MACE-MPA-0 (machine-learned potential) run on Cs₃SeO₄H (space group No. 215) finished: volume of the unit cell (9 atoms) = 233.7 Å³
PET-OMAD-S+D3(BJ) (machine-learned potential) run on GeSi₅N₈ (space group No. 6) finished: unit cell volume = 149.0 Å³, number of atoms in the cell = 14, volume per atom = 10.65 Å³
PET-MAD-S 1.6+D3(BJ) (machine-learned potential) run on InAl₂Sb₃ (space group No. 156) finished: cell volume V = 184.5 Å³, number of formula units Z = 1, volume per atom = 30.75 Å³
GGA-PBE run on K₂NaNb₃S₉ (space group No. 156) finished: unit-cell volume = 359.9 Å³, number of atoms in the cell = 15
rev-vdW-DF2 run on Ge₃SSe₂Te₃ (space group No. 156) finished: cell volume V (Z = 1) = 219.7 Å³, volume per atom = 24.41 Å³
r²SCAN run on zinc molybdate (space group No. 63) finished: cell volume = 313.0 Å³, number of atoms in the cell = 24
r2SCAN+rVV10 run on CrTi₃Te₈ (space group No. 166) finished: cell volume (hexagonal axes, 36 atoms) = 1005 Å³
r²SCAN run on BaSrBiInO₆ (space group No. 4) finished: volume of the unit cell (Z = 2) = 294.4 Å³
r2SCAN+rVV10 run on Sr(OH)₂·2H₂O (space group No. 8) finished: volume of the unit cell (Z = 2) = 222.4 Å³
HSE06+D3(BJ) run on 1T-TiTe2 (space group P-3m1) finished: unit cell volume (Z = 1) = 73.31 Å³
optPBE-vdW run on YAu₂Si₂ (space group No. 139) finished: cell volume V = 189.3 Å³, number of atoms in the cell = 10
r²SCAN run on YTiPd₆ (space group No. 25) finished: unit-cell volume = 129.0 Å³, number of formula units Z = 1
r2SCAN+rVV10 run on HfZrSiI2 (space group P3m1) finished: volume of the conventional unit cell (5 atoms) = 134.7 Å³
HSE run on Mg₂BiS (space group No. 166) finished: unit cell volume (hexagonal axes) = 264.4 Å³, number of atoms in the cell = 12
r²SCAN run on Np₃Ir₃Ga₈ (space group No. 12) finished: volume of the unit cell = 510.4 Å³, number of atoms in the cell = 28, volume per atom = 18.23 Å³
GGA-PBEsol run on YPb₃ (space group No. 221) finished: volume of the unit cell (Z = 1) = 110.2 Å³, volume per atom = 27.55 Å³